| Compound | Symmetry | System | Theory | Remark | Result |
|---|---|---|---|---|---|
| Sr₃Ga₂O₆ | I4/mmm | samarium dopant on a strontium site, 2a (0, 0, 0) | r2SCAN with HSE06 band edges | 4f levels left out | trap level Et − Ev (+/0) 2.83 eV; trap depth Ec − Et (+/0) 0.02 eV |
| KBiS2 | R-3m | S vacancy | r2SCAN+rVV10 with HSE06 band edges | further charges may be stable | trap level Et − Ev (2+/0) 1.41 eV; trap depth Ec − Et (2+/0) 0.73 eV |
| CaAgSbTe₃ | P2₁/m | cobalt dopant on an antimony site | r2SCAN+rVV10 with HSE06 band edges | further charges may be stable | trap level Et − Ev (-/2-) 0.66 eV; trap depth Ec − Et (-/2-) 0.56 eV |
| BaCa₂MgSi₂O₈ | P-3 | aluminum dopant on a silicon site | DD-RSH-CAM | - | trap level Et − Ev (2+/+) 0.81 eV; trap depth Ec − Et (2+/+) 7.99 eV; trap level Et − Ev (+/0) 1.53 eV; trap depth Ec − Et (+/0) 7.27 eV; trap level Et − Ev (0/-) 2.86 eV; trap depth Ec − Et (0/-) 5.95 eV |
| ZnInGaO4 | R3m | Sr on In's site | DD-RSH-CAM | further charges may be stable | trap level Et − Ev (0/-) 1.66 eV; trap depth Ec − Et (0/-) 2.81 eV |
| CuPt-ordered InGaP2 | R3m | Mg on In's site | r2SCAN with HSE06 band edges | - | trap level Et − Ev (0/-) 0.04 eV; trap depth Ec − Et (0/-) 1.45 eV |
| orthorhombic Sb₂Se₃ | Pnma | tellurium dopant on an antimony site, direct coordinates 0.25 0.25 0.44, Wyckoff symbol 4c | r2SCAN+rVV10 with HSE06 band edges | further charges may be stable; The perfect crystal gains by a distortion that a defect or a carrier set off in another calculation, so it is probably unstable at 0 K, and these numbers are for the undistorted form | trap level Et − Ev (+/-) 0.58 eV; trap depth Ec − Et (+/-) 0.31 eV |
| BaBe₂Si₂O₇ | Pmn2₁ | beryllium vacancy | HSE06 | further charges may be stable | trap level Et − Ev (3+/2+) 0.09 eV; trap depth Ec − Et (3+/2+) 7.55 eV; trap level Et − Ev (2+/0) 1.09 eV; trap depth Ec − Et (2+/0) 6.55 eV; trap level Et − Ev (0/2-) 2.21 eV; trap depth Ec − Et (0/2-) 5.43 eV |
| β-Ga₂O₃ | - | complex formed by a beryllium dopant on a gallium site and an iron dopant on a gallium site | r²SCAN | - | trap level Et − Ev (+/0) 0.71 eV; trap level Et − Ev (0/-) 1.07 eV; trap level Et − Ev (-/2-) 3.56 eV |
| BaAuSF | Cmme | potassium dopant on a barium site | HSE06 | - | trap level Et − Ev (0/-) 0.05 eV; trap depth Ec − Et (0/-) 2.31 eV |
| Cu₂CdSnSe₂S₂ | C2 | dysprosium dopant on a cadmium site | HSE06 | 4f levels left out | trap level Et − Ev (+/0) 0.86 eV; trap depth Ec − Et (+/0) 0.00 eV |
| GaN | - | complex formed by a zinc dopant on a gallium site and a gallium vacancy | r²SCAN | Zn_Ga–v_Ga(-4) may not be converged; Zn_Ga–v_Ga can rearrange into a lower defect | trap level Et − Ev (3-/4-) 2.62 eV |
| La₂O₂(O₂) | C2/m | carbon dopant on an oxygen site, 4i site at (0.43, 0, 0.57) | DD-RSH-CAM | - | trap level Et − Ev (2+/+) 2.40 eV; trap depth Ec − Et (2+/+) 4.26 eV; trap level Et − Ev (+/0) 3.47 eV; trap depth Ec − Et (+/0) 3.19 eV; trap level Et − Ev (0/-) 4.75 eV; trap depth Ec − Et (0/-) 1.92 eV |
| NdEr₃S₆ | P2₁/m | hydrogen at an interstitial site | DD-RSH-CAM | 4f levels left out | trap level Et − Ev (+/-) 1.61 eV; trap depth Ec − Et (+/-) 0.50 eV |
| ilmenite-type LiNbO₃ | R-3 | interstitial oxygen | r2SCAN with HSE06 band edges | - | trap level Et − Ev (4+/3+) 0.68 eV; trap depth Ec − Et (4+/3+) 4.82 eV; trap depth Ec − Et (3+/2+) 4.49 eV; trap level Et − Ev (2+/+) 1.26 eV; trap depth Ec − Et (2+/+) 4.24 eV |
| GaSe | P-6m2 | P on Se's site, site 2i at 2/3 1/3 0.15 | r2SCAN+rVV10 with HSE06 band edges | - | trap level Et − Ev (0/-) 0.06 eV; trap depth Ec − Et (0/-) 1.78 eV |